Calculated properties

We ran r2SCAN meta-GGA on Ni3SbH (Pm-3m) and found that its ω$_{max}$(Γ) without LO-TO splitting is 546 cm⁻¹, its lowest optical phonon frequency is 129 cm⁻¹ and its vibrational frequency of H with all other atoms fixed is 544 cm⁻¹.
When Ga$_{2}$MgBr$_{8}$ (No. 147) is calculated with r2SCAN+rVV10, the ω$_{max}$(Γ) without LO-TO splitting is 319 cm⁻¹, the position of the strongest Raman peak is 203 cm⁻¹, the Raman efficiency of the most intense line above 50 cm⁻¹ is 299.0 10⁻⁹ per cm and steradian, the combined scattering efficiency of all Raman peaks above 50 cm⁻¹ (longitudinal optical phonons omitted) is 1043.7 10⁻⁹ per cm and steradian and the integrated intensity of the strongest Raman peak relative to the total above 50 cm⁻¹ (LO modes excluded) is 29 %.
We ran r2SCAN meta-GGA on PdTi$_{3}$C$_{2}$ (No. 194) and found that its ω$_{max}$(Γ) without LO-TO splitting is 656 cm⁻¹, its lowest optical phonon frequency is 43 cm⁻¹ and its root-mean-square vibrational frequency is 384 cm⁻¹.
We ran r2SCAN meta-GGA on strontium thiogallate (No. 82) and found that its ω$_{max}$(Γ) without LO-TO splitting is 380 cm⁻¹, its wavenumber of the most intense Raman band in the 120–400 cm⁻¹ region is 261 cm⁻¹, its absolute Raman efficiency of the dominant line in the 120–400 cm⁻¹ window is 579.3 10⁻⁹ per cm and steradian, its Raman efficiency summed over all non-longitudinal modes between 120 and 400 cm⁻¹ is 1108.7 10⁻⁹ per cm and steradian and its area of the most intense Raman band in the 120–400 cm⁻¹ range as a percentage of the full-spectrum area is 49 %.
When KBiCo2O6 (P312) is calculated with r2SCAN+rVV10, the ω$_{max}$(Γ) without LO-TO splitting is 627 cm⁻¹, the position of the strongest Raman peak is 505 cm⁻¹, the Raman efficiency of the most intense line above 50 cm⁻¹ is 13773.5 10⁻⁹ per cm and steradian, the combined scattering efficiency of all Raman peaks above 50 cm⁻¹ (longitudinal optical phonons omitted) is 21342.2 10⁻⁹ per cm and steradian and the integrated intensity of the strongest Raman peak relative to the total above 50 cm⁻¹ (LO modes excluded) is 65 %.
When potassium hexachlorohafnate (No. 14) is calculated with r2SCAN meta-GGA, the ω$_{max}$(Γ) without LO-TO splitting is 326 cm⁻¹, the wavenumber of the most intense Raman band in the 120–400 cm⁻¹ region is 326 cm⁻¹, the absolute Raman efficiency of the dominant line in the 120–400 cm⁻¹ window is 82.4 10⁻⁹ per cm and steradian, the Raman efficiency summed over all non-longitudinal modes between 120 and 400 cm⁻¹ is 249.9 10⁻⁹ per cm and steradian and the area of the most intense Raman band in the 120–400 cm⁻¹ range as a percentage of the full-spectrum area is 30 %.
We ran r2SCAN meta-GGA on LiN (Immm) and found that its ω$_{max}$(Γ) without LO-TO splitting is 1505 cm⁻¹, its lowest optical phonon frequency is 321 cm⁻¹ and its root-mean-square vibrational frequency is 559 cm⁻¹.
We ran r2SCAN+rVV10 on RbLaS2 (R-3m) and found that its ω$_{max}$(Γ) without LO-TO splitting is 246 cm⁻¹, its wavenumber of the most intense Raman band in the 120–400 cm⁻¹ region is 192 cm⁻¹, its absolute Raman efficiency of the dominant line in the 120–400 cm⁻¹ window is 310.6 10⁻⁹ per cm and steradian, its Raman efficiency summed over all non-longitudinal modes between 120 and 400 cm⁻¹ is 359.3 10⁻⁹ per cm and steradian and its area of the most intense Raman band in the 120–400 cm⁻¹ range as a percentage of the full-spectrum area is 86 %.
When OsSr$_{2}$H$_{6}$ (No. 225) is calculated with r2SCAN meta-GGA, the ω$_{max}$(Γ) without LO-TO splitting is 1909 cm⁻¹, the lowest optical phonon frequency is 132 cm⁻¹ and the vibrational frequency of hydrogen moving in phase with its own copies is 1184 cm⁻¹.
We ran r2SCAN meta-GGA on Cu$_{2}$Li$_{5}$Ge$_{2}$ (No. 164) and found that its ω$_{max}$(Γ) without LO-TO splitting is 429 cm⁻¹, its lowest optical phonon frequency is 72 cm⁻¹ and its root-mean-square vibrational frequency is 275 cm⁻¹.
When AlSeBr (No. 14) is calculated with r2SCAN+rVV10, the ω$_{max}$(Γ) without LO-TO splitting is 441 cm⁻¹, the wavenumber of the most intense Raman band in the 120–400 cm⁻¹ region is 178 cm⁻¹, the absolute Raman efficiency of the dominant line in the 120–400 cm⁻¹ window is 612.5 10⁻⁹ per cm and steradian, the Raman efficiency summed over all non-longitudinal modes between 120 and 400 cm⁻¹ is 777.3 10⁻⁹ per cm and steradian and the area of the most intense Raman band in the 120–400 cm⁻¹ range as a percentage of the full-spectrum area is 64 %.
We ran r2SCAN meta-GGA on CaNi2P2 (I4/mmm) and found that its ω$_{max}$(Γ) without LO-TO splitting is 359 cm⁻¹, its lowest optical phonon frequency is 134 cm⁻¹ and its root-mean-square vibrational frequency is 236 cm⁻¹.
When Mo$_{2}$BaK$_{2}$O$_{8}$ (No. 166) is calculated with r2SCAN meta-GGA, the ω$_{max}$(Γ) without LO-TO splitting is 919 cm⁻¹.
We ran r2SCAN+rVV10 on SnBrF (No. 62) and found that its ω$_{max}$(Γ) without LO-TO splitting is 317 cm⁻¹, its wavenumber of the most intense Raman band in the 120–400 cm⁻¹ region is 159 cm⁻¹, its absolute Raman efficiency of the dominant line in the 120–400 cm⁻¹ window is 1739.8 10⁻⁹ per cm and steradian, its Raman efficiency summed over all non-longitudinal modes between 120 and 400 cm⁻¹ is 2238.4 10⁻⁹ per cm and steradian and its area of the most intense Raman band in the 120–400 cm⁻¹ range as a percentage of the full-spectrum area is 55 %.
When KBaN$_{6}$F (No. 140) is calculated with r2SCAN+rVV10, the ω$_{max}$(Γ) without LO-TO splitting is 2142 cm⁻¹.
We ran r2SCAN+rVV10 on PdK$_{2}$Sb$_{2}$ (No. 63) and found that its ω$_{max}$(Γ) without LO-TO splitting is 231 cm⁻¹.